Q: What does r2SCAN+U+rVV10 give for Fr3Fe2Cl9 (P63/mmc) (remark: without LO-TO splitting)?
A: The highest optical phonon frequency at Γ is 330 cm⁻¹.

Q: What does SevenNet-l3i5+D3(BJ) (machine-learned potential) give for wurtzite BeS (-0.75% isotropic strain within the (11-20) plane) (remark: without LO-TO splitting)?
A: The highest optical phonon frequency at Γ is 569 cm⁻¹.

Q: What does HSE06 give for Mg2Nb2O7 (C2/m) (remark: without LO-TO splitting)?
A: The highest optical phonon frequency at Γ is 938 cm⁻¹.

Q: What does PBEsol give for TiAuSi2 (P4/mmm) (remark: without LO-TO splitting)?
A: The highest optical phonon frequency at Γ is 305 cm⁻¹.